Computed values

Formula & Symmetry & Theory & Result \\
\hline
InHg$_{2}$AgS$_{4}$ & I-42m & DFT (LDA) & cell volume 384.5 Å³; number of atoms in the cell 16 \\
MgNaAs & P4/nmm & DFT (PBEsol) & unit cell volume (Z = 2) 136.3 Å³ \\
CaCuP & P63/mmc & DFT (PBE) & cell volume 111.8 Å³; number of atoms in the cell 6 \\
NiFe2Cl6 & P21 & r²SCAN+U+rVV10 & volume of the conventional unit cell 1513 Å³; number of atoms in the cell 72; volume per atom 21.02 Å³ \\
rock-salt caesium bromide & - & DFT (LDA) & unit cell volume (Z = 4) 345.3 Å³ \\
BiBa$_{2}$K$_{2}$Sb & P-4m2 & CHGNet 0.3.0+D3(BJ) (machine-learned potential) & unit cell volume (12 atoms) 553.8 Å³; volume per atom 46.15 Å³ \\
Mn2Co2Ni5 & C2/m & DFT (PBEsol) & cell volume 192.5 Å³; number of formula units Z 2; volume per atom 10.70 Å³ \\
MgCaSe$_{2}$ & P4/mmm & DFT (PBEsol) & unit cell volume 92.07 Å³; number of formula units Z 1 \\
CsBrCl2 & P63/mmc & rSCAN & volume of the conventional unit cell 407.0 Å³; number of formula units Z 2; volume per atom 50.88 Å³ \\
TaSiCSn & P3m1 & PET-MAD-S 1.6 (machine-learned potential) & conventional cell volume (12 atoms) 200.3 Å³ \\
ordered In$_{0.5}$Ga$_{0.5}$S & P6$_{3}$mc & rVV10 & unit cell volume (8 atoms) 198.8 Å³; volume per atom 24.85 Å³ \\
CuAu-I Ga$_{0.5}$Al$_{0.5}$As & - & DFT (PBE) & cell volume V 95.13 Å³; number of atoms in the cell 4 \\
MnSr$_{2}$NaAs$_{3}$ & Cm & DFT (PBE) & volume of the unit cell 1457 Å³; number of atoms in the cell 56 \\
CdBiSiS$_{4}$ & P4/nnc & DFT (r2SCAN) & conventional cell volume (28 atoms) 743.7 Å³ \\
GaRhSr & Pnma & DFT (r2SCAN) & unit-cell volume (12 atoms) 254.4 Å³; volume per atom 21.20 Å³ \\
NbRb$_{2}$F$_{6}$ & P-3m1 & DFT (PBE) & volume of the unit cell 163.9 Å³; number of formula units Z 1 \\
Al$_{2}$Cr$_{3}$TiC$_{2}$ & P3m1 & PET-OMAD-S (machine-learned potential) & unit cell volume 91.28 Å³; number of atoms in the cell 8 \\
ReVB2 & Amm2 & SOGGA11 & unit cell volume (8 atoms) 79.14 Å³ \\
WTiN & Imma & DFT (PBEsol) & cell volume V (Z = 4) 141.1 Å³ \\
Mn$_{4}$YS$_{8}$ & R-3m & DFT (r2SCAN) & volume of the unit cell (hexagonal axes) 817.8 Å³; number of atoms in the cell 39 \\
PbTe & P63/mmc & r²SCAN+rVV10 & unit cell volume 168.8 Å³; number of formula units Z 2 \\
ordered CuS$_{0.5}$Te$_{0.5}$ & P-4m2 & hybrid DFT (HSE06) & volume of the unit cell (4 atoms) 83.51 Å³ \\
ReCrBaO$_{6}$ & P312 & DFT (r2SCAN) & volume of the unit cell 131.5 Å³; number of atoms in the cell 9; volume per atom 14.61 Å³ \\
SnHfBa$_{2}$O$_{6}$ & P4/mmm & hybrid DFT (HSE06) & volume of the unit cell 142.6 Å³; number of formula units Z 1 \\
ZnPrCsSeS$_{2}$ & Cmcm & r²SCAN+rVV10 & unit cell volume (24 atoms) 727.9 Å³ \\
YTaS4 & C2/c & DFT (r2SCAN) & cell volume V (24 atoms) 521.2 Å³ \\
Pt$_{2}$NiTe$_{6}$ & R-3 & DFT (LDA) & unit cell volume (hexagonal axes) 623.2 Å³; number of atoms in the cell 27 \\
VNbCe$_{2}$O$_{8}$ & I-4 & SevenNet-0 (machine-learned potential) & unit cell volume 315.7 Å³; number of formula units Z 2 \\
strontium gallate & P2$_{1}$/c & DFT (r2SCAN) & unit-cell volume 803.6 Å³; number of formula units Z 8 \\
GaAl4P5 & Imm2 & DFT (LDA) & unit cell volume 402.5 Å³; number of formula units Z 2 \\
WTaPS & Pmm2 & DFT (r2SCAN) & unit cell volume 59.84 Å³; number of formula units Z 1 \\
TaNbPN & P1 & DFT (PBEsol) & unit cell volume 106.6 Å³; number of atoms in the cell 8 \\